When crystalline NbPt on amorphous HfO2 with 7 O/nm² between them is calculated with r2SCAN (remark: a learned potential made the glass), the separated-electrode WF is 5.467 eV and the unrelaxed work of separation is 3.692 J m⁻².
We ran r2SCAN on CuSnF6 in P-1 and found that its phonon contribution to the Helmholtz free energy (T = 50 K) is 52 meV/atom, its phonon contribution to the Helmholtz free energy (T = 100 K) is 49 meV/atom, its phonon contribution to the Helmholtz free energy (T = 200 K) is 37 meV/atom, its phonon contribution to the Helmholtz free energy (T = 298 K) is 15 meV/atom, its phonon contribution to the Helmholtz free energy (T = 600 K) is -90 meV/atom and its phonon contribution to the Helmholtz free energy (T = 1000 K) is -287 meV/atom.
When K3Ag3Sb2 in R-3m is calculated with r²SCAN+rVV10, the electron eff. mass (ab plane) is 0.20 mₑ and the effective mass of electrons along the crystallographic c axis is 3.3 mₑ.
When BiMgSe2I in C2/m is calculated with r²SCAN+rVV10, the E_hull is 0.0 meV/atom, the crystal binding energy relative to isolated atoms is 3.14 eV per atom, the density is 6.15 g/cm3 and the heat of formation with spin-orbit effects included is -0.840 eV per atom.